Computed values

At the HSE06 level, a disordered solid solution of ScNb0.9Ta0.1O4 (space group No. 13) shows a calculated band gap of 5.16 eV.

According to HSE06, AuCuBr6 (space group R-3) has a calculated band gap of 0.33 eV.

According to r2SCAN, 27R-SiC (space group R3m) has a calculated band gap of 2.39 eV. In experiments on SiC (4H, P63mc), the band gap is 3.25 eV (298 K).

According to r2SCAN+D3(BJ), rhombohedral TiSn2Se6 (space group No. 148) has a calculated band gap of 0.00 eV.

At the HSE06 level, BiAsO3 (space group P21/c) shows a calculated band gap of 3.94 eV.

At the PBEsol level, MgSnBr6 (space group R-3) shows a calculated band gap of 1.16 eV.

At the HSE06 level, Mg7Mn5O12 (space group P3m1) shows a calculated band gap of 3.67 eV.

According to DD-RSH-CAM with spin-orbit coupling, hexagonal Ca7Pb6La2Ge6Si3O34 (space group No. 174) has a calculated band gap of 4.69 eV.

At the r2SCAN level, trigonal Rb3TlCd2F9 (space group No. 164) shows a calculated band gap of 0.00 eV.

According to r2SCAN, tetragonal AgTeSe2 (space group No. 139) has a calculated band gap of 0.00 eV.

At the r2SCAN level, tetragonal LaPtCuGe2 (space group No. 129) shows a calculated band gap of 0.00 eV.

At the r2SCAN level, monoclinic YInS3 (space group No. 11) shows a calculated band gap of 2.38 eV.

According to HSE06, orthorhombic TiNi3 (space group No. 59) has a calculated band gap of 0.00 eV.

At the r2SCAN0 level, triclinic Sr16RuSi7O32 (space group No. 1) shows a calculated band gap of 4.04 eV.

At the HSE06 level, orthorhombic MgMnSb (space group No. 62) shows a calculated band gap of 0.00 eV.

According to r2SCAN+rVV10, monoclinic C5H9N3O (space group No. 14) has a calculated band gap of 4.53 eV.

At the mBJ level, monoclinic CuGaTeS (space group No. 9) shows a calculated band gap of 1.27 eV.

According to BLYP, tetragonal manganese aluminum (space group No. 123) (under uniaxial strain of +1.5% in the [110] direction) has a calculated band gap of 0.00 eV.

According to HSE06, orthorhombic Cs2AgBi (space group No. 63) has a calculated band gap of 1.46 eV.

At the r2SCAN+D4 level, cubic strontium titanium trioxide (space group No. 221) shows a calculated band gap of 2.27 eV. As measured, it has a band gap of 3.2 eV (cubic perovskite).

At the r2SCAN level, tetragonal Ti5TaAl4 (space group No. 123) shows a calculated band gap of 0.00 eV.

At the DD-r2SCANH with spin-orbit coupling level, triclinic ordered CuIn0.5Al0.5Se0.5S1.5 (space group No. 1) shows a calculated band gap of 1.99 eV.

At the M06-SX level, rhombohedral ordered LiCd0.5Zn0.5P (space group No. 160) shows a calculated band gap of 1.82 eV.

At the mBEEF level, tetragonal ZrTi2CuN (space group No. 123) shows a calculated band gap of 0.00 eV.